Calculated properties

Sc₂MgCu (space group P4/mmm) was studied in r²SCAN, where its 3d orbital population per Sc atom (occupied states) equals 2.0, its occupied Sc 3d band center relative to the Fermi level equals -1.56 eV, its 3d orbital population per Cu atom (occupied states) equals 9.7 and its occupied Cu 3d band center relative to the Fermi level equals -3.49 eV. Within r2SCAN+rVV10, C4H8N10O4 (space group P21/c) is found to have a 2p orbital population per N atom (occupied states) of 3.1 and a normalized first moment of the occupied N 2p projected density of states about the VBM of -5.04 eV.